Simulation summary

| Compound | Symmetry | Method | Result |
|---|---|---|---|
| cubic RePdAgIn | No. 216 | DFT (r2SCAN) | unit cell volume (Z = 4) 272.2 Å³ |
| trigonal AlLuO3 | No. 156 | DFT (r2SCAN) | cell volume (5 atoms) 58.43 Å³; volume per atom 11.69 Å³ |